DFT results

When Ag$_5$Au$_6$Bi in Immm, No. 71 is calculated with DFT-r2SCAN, the Ag 4d partial density of states at the Fermi level per eV per Ag atom is 0.047, the Au 5d partial density of states at the Fermi level per eV per Au atom is 0.078, the Bi 6s partial density of states at the Fermi level per eV per Bi atom is 0.026 and the Bi 6p partial density of states at the Fermi level per eV per Bi atom is 0.67. When K$_3$I$_2$Br in P$\bar{3}$m1, No. 164 is calculated with r2SCAN+rVV10, the one-dimensional rms displacement of K atoms at 0 K is 0.068 Å, the one-dimensional rms displacement of I atoms at 0 K is 0.052 Å and the one-dimensional rms displacement of Br atoms at 0 K is 0.058 Å. We ran DFT-r2SCAN on HfZrAuZn in Amm2, No. 38 and found that its electronic DOS at the Fermi energy is 0.83 per eV per atom. We ran MVS on anticotunnite Li$_2$O (pressure: 4 GPa) and found that its electron effective mass is 0.98 mₑ.